{"compound": "Cu₂InAlSe₄", "space_group": "I-42m, tetragonal", "system": "Mg_Al defect", "method": "r2SCAN with HSE06 band edges", "E(0/-) - E_VBM [eV]": 0.08, "E_CBM - E(0/-) [eV]": 1.10}
{"compound": "non-crystalline O-Ta (28.6 at.% Ta, balance O)", "system": "Eu_Ta defect, site-averaged", "method": "HSE06", "remark": "this method failed its lab check; a learned potential made the glass", "E(0/-) - E_VBM [eV]": 2.16, "E_CBM - E(0/-) [eV]": 2.73, "E(-/2-) - E_VBM [eV]": 1.33, "E_CBM - E(-/2-) [eV]": 3.55, "E(2-/3-) - E_VBM [eV]": 4.05, "E_CBM - E(2-/3-) [eV]": 0.84}
{"compound": "SrZn₂(AsO₄)₂", "space_group": "P2₁/c, monoclinic", "system": "Sr_Zn defect, Wyckoff 4e, x = 0.43, y = 0.07, z = 0.72", "method": "r2SCAN with HSE06 band edges", "remark": "further charges may be stable", "E(+/0) - E_VBM [eV]": 1.16, "E_CBM - E(+/0) [eV]": 3.92}
{"compound": "Ga₃AlO₆", "space_group": "P-1, triclinic", "system": "Si_Ga defect, 2i Wyckoff site with reduced coordinates (0.11, 0.18, 0.7)", "method": "DD-RSH-CAM", "E(+/0) - E_VBM [eV]": 6.25, "E_CBM - E(+/0) [eV]": 0.04}
{"compound": "monoclinic Ga₂O₃", "system": "F_O-N_O associate", "method": "PBE0", "E(2+/+) - E_VBM [eV]": 1.57, "E(+/0) - E_VBM [eV]": 2.20}
{"compound": "BiAsO₄", "space_group": "P2₁/c, monoclinic", "system": "Si_As defect", "method": "r2SCAN with HSE06 band edges", "remark": "further charges may be stable", "E(0/-) - E_VBM [eV]": 1.01, "E_CBM - E(0/-) [eV]": 3.81}
{"compound": "zircon-type ZrSiO₄", "system": "F_O defect", "method": "PBE0", "remark": "the host may rearrange around F_O(-1)", "E(+/-) - E_VBM [eV]": 5.81}
{"compound": "monoclinic ZrO₂", "space_group": "P2₁/c, monoclinic", "system": "Sc_Zr-Si_Zr associate", "method": "PBE0", "remark": "the host may rearrange around Sc_Zr–Si_Zr(+1); the host may rearrange around Sc_Zr–Si_Zr(+2)", "E(2+/+) - E_VBM [eV]": 0.74}